compound & symmetry & functional & result \\
\hline
Al$_4$Y & No. 74 & r2SCAN & bulk resistivity times mean free path along the axis where the product is largest 30.6 ×10⁻¹⁶ Ω m² \\
SrLaRu2Si2 & P4mm & r2SCAN & bulk resistivity times mean free path along the axis where the product is largest 26.1 ×10⁻¹⁶ Ω m² \\
HfSe$_4$Sn & No. 10 & r2SCAN+rVV10 & bulk resistivity times mean free path along the axis where the product is largest 223 ×10⁻¹⁶ Ω m² \\
Te$_2$Zr & No. 166 & r2SCAN+rVV10 & bulk resistivity times mean free path along the axis where the product is largest 258 ×10⁻¹⁶ Ω m² \\
AsFe$_3$Mg$_2$ & No. 166 & r2SCAN & bulk resistivity times mean free path along the axis where the product is largest 26.5 ×10⁻¹⁶ Ω m² \\
YFeNi4 & P-6m2 & r2SCAN & bulk resistivity times mean free path along the axis where the product is largest 15.3 ×10⁻¹⁶ Ω m²; spin polarization P of the electric current 43 % \\
SbSeSn$_2$ & No. 99 & r2SCAN+rVV10 & bulk resistivity times mean free path along the axis where the product is largest 39.0 ×10⁻¹⁶ Ω m² \\
Sc12PdIn3 & P4/mmm & r2SCAN & bulk resistivity times mean free path along the axis where the product is largest 32.6 ×10⁻¹⁶ Ω m²; spin polarization P of the electric current 1 % \\
Ga$_4$IrPt & No. 141 & r2SCAN & bulk resistivity times mean free path along the axis where the product is largest 11.4 ×10⁻¹⁶ Ω m² \\
Cu$_4$Ni & No. 166 & r2SCAN & bulk resistivity times mean free path along the axis where the product is largest 9.51 ×10⁻¹⁶ Ω m²; spin polarization P of the electric current 18 % \\
LiO$_3$Re & No. 161 & r2SCAN & bulk resistivity times mean free path along the axis where the product is largest 25.9 ×10⁻¹⁶ Ω m² \\
AgAuSrZn & No. 160 & r2SCAN & bulk resistivity times mean free path along the axis where the product is largest 27.5 ×10⁻¹⁶ Ω m² \\
CHf$_2$Ni & No. 63 & r2SCAN & bulk resistivity times mean free path along the axis where the product is largest 45.3 ×10⁻¹⁶ Ω m² \\
InNiRuSc & No. 47 & r2SCAN & bulk resistivity times mean free path along the axis where the product is largest 39.3 ×10⁻¹⁶ Ω m² \\
PtAg3 & P4/mmm & r2SCAN & bulk resistivity times mean free path along the axis where the product is largest 13.8 ×10⁻¹⁶ Ω m² \\
As$_3$PS$_3$Sc$_8$ & No. 166 & r2SCAN & bulk resistivity times mean free path along the axis where the product is largest 26.2 ×10⁻¹⁶ Ω m² \\
Sc2PdSi & Amm2 & r2SCAN & bulk resistivity times mean free path along the axis where the product is largest 52.0 ×10⁻¹⁶ Ω m² \\
FeMn$_2$O$_4$ & No. 12 & r2SCAN+U & bulk resistivity times mean free path along the axis where the product is largest 229 ×10⁻¹⁶ Ω m²; spin polarization P of the electric current 100 % \\
La$_5$O$_7$Se$_6$V$_3$ & No. 59 & r2SCAN & bulk resistivity times mean free path along the axis where the product is largest 909 ×10⁻¹⁶ Ω m²; spin polarization P of the electric current 100 % \\
Al$_2$Ru$_3$Ti & No. 123 & r2SCAN & bulk resistivity times mean free path along the axis where the product is largest 8.72 ×10⁻¹⁶ Ω m² \\
Co$_7$Ga$_3$ & No. 12 & r2SCAN & bulk resistivity times mean free path along the axis where the product is largest 14.8 ×10⁻¹⁶ Ω m²; spin polarization P of the electric current 86 % \\
L10 IrTi & - & r2SCAN & bulk resistivity times mean free path along the axis where the product is largest 8.00 ×10⁻¹⁶ Ω m² \\
Ba$_3$O$_9$TaTi$_2$ & No. 164 & r2SCAN+U & bulk resistivity times mean free path along the axis where the product is largest 72.4 ×10⁻¹⁶ Ω m²; spin polarization P of the electric current 100 % \\
Ga$_2$Ir$_3$V & No. 123 & r2SCAN & bulk resistivity times mean free path along the axis where the product is largest 16.8 ×10⁻¹⁶ Ω m² \\
Fe$_2$InLa$_2$ & No. 71 & r2SCAN & bulk resistivity times mean free path along the axis where the product is largest 43.5 ×10⁻¹⁶ Ω m² \\
AlRhSi$_2$Sr & No. 119 & r2SCAN & bulk resistivity times mean free path along the axis where the product is largest 37.9 ×10⁻¹⁶ Ω m² \\
Au$_2$In$_4$Pt & No. 2 & r2SCAN & bulk resistivity times mean free path along the axis where the product is largest 16.7 ×10⁻¹⁶ Ω m² \\
ScPt3Si2 & C2/m & r2SCAN & bulk resistivity times mean free path along the axis where the product is largest 43.3 ×10⁻¹⁶ Ω m² \\
AlCeNi$_4$ & No. 65 & r2SCAN & bulk resistivity times mean free path along the axis where the product is largest 15.7 ×10⁻¹⁶ Ω m²; spin polarization P of the electric current -15 % \\
AuLa$_6$Ru$_3$ & No. 11 & r2SCAN & bulk resistivity times mean free path along the axis where the product is largest 40.5 ×10⁻¹⁶ Ω m² \\
CoNiY & No. 187 & r2SCAN & bulk resistivity times mean free path along the axis where the product is largest 51.4 ×10⁻¹⁶ Ω m² \\
P$_4$Ta & No. 15 & r2SCAN & bulk resistivity times mean free path along the axis where the product is largest 27.8 ×10⁻¹⁶ Ω m² \\